Simulation summary

With PBEsol, we obtain for SnCaGeO$_{5}$ in C2/c a unit cell volume of 411.9 Å³ and a number of formula units Z of 4. With rev-vdW-DF2, we obtain for SnZnS$_{2}$ in P-6m2 a volume of the conventional unit cell of 220.5 Å³ and a number of formula units Z of 2. With r2SCAN, we obtain for TaTlS$_{3}$ in Pnma a unit-cell volume of 475.1 Å³, a number of formula units Z of 4 and a volume per atom of 23.76 Å³. Calculations on RhMn in Pmma with r2SCAN (remark: not the ground state; doubtful) yield a unit cell volume (4 atoms) of 49.01 Å³ and a volume per atom of 12.25 Å³. With PET-MAD-S 1.6 (machine-learned potential), we obtain for Ga6AlInAs6Sb2 in Pm a unit cell volume of 399.8 Å³ and a number of atoms in the cell of 16. Calculations on CuFeY in Imma with PBE yield a volume of the conventional unit cell of 197.7 Å³ and a number of formula units Z of 4. Calculations on Mg2SiO4 in I-42d with r2SCAN yield a unit cell volume of 309.7 Å³, a number of formula units Z of 4 and a volume per atom of 11.06 Å³. Calculations on MgTi8S16 in P-3m1 with r2SCAN+rVV10 yield a cell volume of 476.8 Å³, a number of formula units Z of 1 and a volume per atom of 19.07 Å³. With PBE+D3(BJ), we obtain for boron phosphide (BP) in Fmm2 a unit cell volume of 127.2 Å³, a number of atoms in the cell of 8 and a volume per atom of 15.90 Å³. Calculations on Ba6Pt2Zn in C2/m with r2SCAN yield a cell volume of 807.7 Å³ and a number of atoms in the cell of 18. Calculations on Pt$_{2}$ZrSr in P4/mmm with PBEsol yield a volume of the conventional unit cell (4 atoms) of 84.73 Å³. With PBE, we obtain for NiZrSi$_{2}$ in Pmn2$_{1}$ a unit cell volume of 115.9 Å³ and a number of formula units Z of 2. With r2SCAN, we obtain for lead(IV) sulfide (PbS$_{2}$) in I4/mcm a unit cell volume (Z = 4) of 285.8 Å³. With r2SCAN, we obtain for Rb2Np3Te6 in C2/m a volume of the unit cell (22 atoms) of 928.0 Å³. With LDA, we obtain for Sn$_{3}$Pb$_{3}$S$_{5}$Se in Cm a unit-cell volume of 583.3 Å³ and a number of formula units Z of 2. Calculations on FePtCo6 in Cmcm with PET-OMat-S (machine-learned potential) yield a unit-cell volume of 373.0 Å³ and a number of formula units Z of 4. Calculations on niobium oxynitride (NbON) in Pca2$_{1}$ with r2SCAN+rVV10 yield a volume of the conventional unit cell of 124.8 Å³ and a number of formula units Z of 4. With PBEsol, we obtain for Al$_{17}$La$_{2}$ in R-3m a unit-cell volume (hexagonal axes, 57 atoms) of 1044 Å³ and a volume per atom of 18.31 Å³. Calculations on KLaTiO4 in P4/nmm with r2SCAN yield a cell volume V (Z = 2) of 198.7 Å³. With PBE, we obtain for SnPbSSe in Pmm2 a cell volume of 113.0 Å³ and a number of formula units Z of 1. Calculations on Zn$_{3}$SiO$_{6}$ in C222$_{1}$ with r2SCAN yield a cell volume (40 atoms) of 494.4 Å³. Calculations on FeMnLi$_{2}$As$_{2}$O$_{8}$ in Pmc2$_{1}$ with r2SCAN (remark: not the ground state) yield a volume of the conventional unit cell (Z = 2) of 317.0 Å³. With r2SCAN+rVV10, we obtain for SnAs$_{2}$Se$_{4}$ in R-3m a unit cell volume (hexagonal axes, Z = 3) of 503.9 Å³. Calculations on cubic tungsten trioxide with PBEsol yield a volume of the unit cell of 54.84 Å³ and a number of atoms in the cell of 4. Calculations on La2Ir4GaSn3 in P-4m2 with SevenNet-0 (machine-learned potential) yield a unit-cell volume (10 atoms) of 217.3 Å³ and a volume per atom of 21.73 Å³. With N12, we obtain for Al$_{4}$GaP$_{5}$ in Imm2 a conventional cell volume of 395.2 Å³ and a number of formula units Z of 2. Calculations on TiNbN2 in C2/m with PBE yield a unit cell volume of 246.7 Å³, a number of atoms in the cell of 24 and a volume per atom of 10.28 Å³. Calculations on La$_{4}$S$_{3}$Te$_{3}$ in R3m with r2SCAN+rVV10 yield a volume of the unit cell (hexagonal axes, 30 atoms) of 1011 Å³. With r2SCAN+U, we obtain for NiLuF$_{6}$ in C2/m a unit cell volume of 231.5 Å³ and a number of formula units Z of 2. With LDA, we obtain for Hg$_{4}$CdS$_{2}$Se$_{3}$ in Imm2 a unit-cell volume of 532.5 Å³ and a number of atoms in the cell of 20. With PBEsol, we obtain for TiCoCu in I4mm a volume of the unit cell (Z = 2) of 74.03 Å³ and a volume per atom of 12.34 Å³. Calculations on CLYC (Cs$_{2}$LiYCl$_{6}$) in P-3m1 with r2SCAN+rVV10 yield a unit-cell volume (10 atoms) of 289.7 Å³.